First-principles data

[r²SCAN] Ni₃Rh₂Ir₂ (C2/m, No. 12): magnetisation = 0.36 T, spin polarisation at Fermi level = -2 %
[r²SCAN] FeCo₃Ga₄ (P4/mmm, No. 123): magnetisation = 0.006 T, spin polarisation at Fermi level = -4 %